Computed values

| compound | symmetry | system | method | remark | result |
|---|---|---|---|---|---|
| O9P2Sr2Ti | Cc | N-on-O substitution (N_O), 4a position with (x, y, z) = (0.38, 0.13, 0.29) | r2SCAN with HSE06 band edges | - | zero phonon line (electron capture at charge 0) 2.66 eV; relaxation energy (electron capture at charge 0) 1.44 eV; mean phonon energy (electron capture at charge 0) 71 meV; lower bound on the Huang Rhys factor (electron capture at charge 0) 20.2; classical barrier to nonradiative capture (electron capture at charge 0) 0.25 eV; emission peak if radiative (electron capture at charge 0) 1.21 eV |
| CuAu-ordered copper indium disulfide | P-4m2 | interstitial H atom (H_i), at the defect's most favorable μ limit | r2SCAN with HSE06 band edges | - | formation energy with Fermi level at valence band top (charge +1) 0.85 eV; formation energy with Fermi level at valence band top (charge 0) 1.96 eV; formation energy with Fermi level at valence band top (charge -1) 3.09 eV |
| Cu2Sn4TiZr | P4mm | - | r2SCAN | - | states at the Fermi level per eV per atom of its element (Zr 4d) 1.10; states at the Fermi level per eV per atom of its element (Ti 3d) 1.66; states at the Fermi level per eV per atom of its element (Cu 3d) 0.12; states at the Fermi level per eV per atom of its element (Sn 5s) 0.036; states at the Fermi level per eV per atom of its element (Sn 5p) 0.27 |
| Ba2O6PuTl | C2/m | - | r2SCAN | - | energy above hull 34 meV/atom; cohesive energy 5.19 eV/atom; density 7.53 g/cm³; formation energy with spin-orbit coupling -2.597 eV/atom |
| KI2 | C2/m | - | r2SCAN+rVV10 | - | energy above hull 27 meV/atom; cohesive energy 2.39 eV/atom; density 3.54 g/cm³; formation energy with spin-orbit coupling -1.103 eV/atom |
| CaNi2Sr | Amm2 | - | r2SCAN | - | quadrupole coupling size (Ca) 2.22 MHz; highest NQR line (Ca) 0.476 MHz |
| Ba2Cl6Mg | P21/c | - | r2SCAN+rVV10 | - | energy above hull 6 meV/atom; cohesive energy 4.33 eV/atom; density 3.44 g/cm³ |
| Pt3SbSn2 | Cmcm | - | r2SCAN | - | field gradient Vzz (Sn) 7.56 ×10²¹ V/m²; field gradient's asymmetry (Sn) 0.13 |
| Ge4SSe3 | R-3m | - | PBEsol | without LO-TO splitting | highest zone-center phonon frequency 228 cm-1 |
| Ag2NpO2(PO4)2 | C2/m | - | r2SCAN | - | energy above hull 0.0 meV/atom; cohesive energy 4.99 eV/atom; density 5.28 g/cm³; formation energy with spin-orbit coupling -1.982 eV/atom |
| Y3Pd2In4 | P-6 | - | r2SCAN | - | field gradient Vzz (Y) 1.65 ×10²¹ V/m²; field gradient's asymmetry (Y) 0.85 |
| Cu6ScY5 | Immm | - | r2SCAN | - | states at the Fermi level per eV per atom of its element (Y 4d) 0.71; states at the Fermi level per eV per atom of its element (Sc 3d) 0.73; states at the Fermi level per eV per atom of its element (Cu 3d) 0.087 |
| PtV8 | I4/mmm | - | r2SCAN | - | shear modulus 65.2 GPa; Young's modulus 177 GPa; Poisson ratio 0.36; density 8.31 g/cm³; hydrostatic bulk modulus 212 GPa; universal anisotropy index 0.18 |
| AgBr3CsNa | P21/m | - | r2SCAN+rVV10 shifted to the HSE06 gap | - | refractive index at 589 nm (at 8° from c) 1.80; refractive index at 589 nm (along b) 1.81; refractive index at 589 nm (nearly perpendicular to the bc plane) 1.81 |
| Cl6Cs2CuSr | I4/mmm | - | r2SCAN+rVV10 | - | mean electron effective mass 18.00 m_e |
| As2C2Ta3Ti | P3m1 | - | r2SCAN | - | field gradient Vzz (Ti) 0.89 ×10²¹ V/m²; field gradient's asymmetry (Ti) 0.00; quadrupole coupling size (Ti) 5.31 MHz; highest NQR line (Ti) 1.14 MHz |
| Hf2Ni2P4Pd2Ti | Pm | - | r2SCAN | - | nearest neighbours (Ni–P) 2.27 Å; nearest neighbours (Pd–P) 2.40 Å; nearest neighbours (Ti–P) 2.40 Å; nearest neighbours (Hf–P) 2.60 Å |
| Ge2HgNiY | I-4m2 | biaxially strained by +1.5% in the (001) plane | HSE06 | - | volume 18.9 Å³/atom |
| AlHf3Mn8 | P3m1 | - | r2SCAN | - | mean Bader basin volume (Hf) 15.3 Å³; mean Bader basin volume (Mn) 15.3 Å³; mean Bader basin volume (Al) 14.6 Å³ |
| AlPt3 | I4/mcm | - | LAK | - | density of states within about 0.4 eV of the Fermi level 0.478 states/eV per atom |
| AgGeSbO5 | C2/c | at 300 K | r2SCAN | - | cubic forces at classical thermal displacements percent of harmonic 15; four phonon percent of heat carrying phonons scattering 16; tunnelling percent of conductivity 14 |
| CuEuO6Te | P-31c | - | r2SCAN | - | volume 12.6 Å³/atom |
| C16H14O4S2 | P-1 | - | HSE06 | - | calculated least direct gap 3.87 eV; calculated band gap with spin-orbit coupling 3.78 eV |
| Zr3N2 | R-3m | - | PBEsol | - | density 7.06 g/cm³; energy above competing phases 42 meV/atom; states at Fermi level 0.60 per eV per atom |
| AlBiS3 | P21/m | - | r2SCAN | doubtful | mean electron effective mass 0.70 m_e |
| NiVSe4 | P2/m | - | r2SCAN | - | Curie temperature 317 K; mean field temperature 454 K; Curie Weiss temperature 454 K; magnon bandwidth 260 meV |
| Sr2ZnN2 | I4/mmm | (110) surface, ending in Sr2ZnN2 over Sr2ZnN2, from the bulk band edges | HSE06 | - | surface electron affinity 1.95 eV |
| Br2Cl2CsGeTl | I4mm | - | r2SCAN+rVV10 | - | quadrupole coupling size (Cl) 24.8 MHz; highest NQR line (Cl) 12.4 MHz |
| Ga2Rh3W | P4/mmm | - | r2SCAN | - | unscreened plasma energy of free electrons 4.93 eV; least unscreened plasma energy over polarisations 4.79 eV; lowest plasmon 16.32 eV; plasmonic quality −ε1/ε2 at 633 nm 0.10; sunlight absorbed by an opaque piece 41 %; daylight through a 10 nm film 21 % |
| Mn2TaAl | P4/mmm | - | r2SCAN | - | electrons per atom (filled shells, Mn 3d) 5.7; band centre from the Fermi level (filled shells, Mn 3d) -2.57 eV; electrons per atom (filled shells, Ta 5d) 4.1; band centre from the Fermi level (filled shells, Ta 5d) -2.55 eV; electrons per atom (filled shells, Al 3p) 2.6; band centre from the Fermi level (filled shells, Al 3p) -3.42 eV |
| HfRu2Ti | Fm-3m | spin-orbit: if heavy | the Boltzmann equation for a metal (on r2SCAN's electron-phonon coupling, with PBEsol's spin-orbit correction) | - | phonon-limited resistivity at 300 K in r2SCAN, with any correction for spin-orbit coupling 8.23 μΩ cm; phonon-limited resistivity at 300 K along the best direction in r2SCAN, with any correction for spin-orbit coupling 8.23 μΩ cm; ratio of the highest to the lowest resistivity by direction in r2SCAN, with any correction for spin-orbit coupling 1.00; mean free path of electrons at 300 K in r2SCAN, with any correction for spin-orbit coupling 48.6 nm; Drude lifetime of the electrons at 300 K in r2SCAN, with any correction for spin-orbit coupling 62.7 fs; resistivity at 300 K of a square wire 8 nm wide in r2SCAN, with any correction for spin-orbit coupling 46.5 μΩ cm |
| Ga2SeSi | I-42d | - | r2SCAN+SOC | - | undoped Seebeck coefficient (a, 600 K) -452 μV/K; undoped Seebeck coefficient (a, 900 K) -297 μV/K; undoped Seebeck coefficient (c, 600 K) -585 μV/K; undoped Seebeck coefficient (c, 900 K) -365 μV/K |